Calculated properties

We ran r2SCAN+rVV10 on the (010) surface of orthorhombic Ba₃AlHO₄ in Pnma (remark: about 0.5 eV more on a face of like energy) and found that its surface semi-local DFT ionization potential (IP) is 3.41 eV and its E_vac − E_CBM (semilocal DFT) is -1.09 eV.

When the (102̄) surface of monoclinic Cd₂TeI₃ in P2₁/c (against: TiO2) is calculated with r2SCAN+rVV10, the surface semi-local DFT ionization potential (IP) is 6.61 eV and the E_vac − E_CBM (semilocal DFT) is 4.43 eV.